Simulation summary

| Compound | Theory | Interface energy per unit area [J m-2] |
|---|---|---|
| PdIn on ZnS(001) | r2SCAN meta-GGA | 0.817 |
| ScSi on Si(111), with segregated Sb | r2SCAN meta-GGA | 1.01 |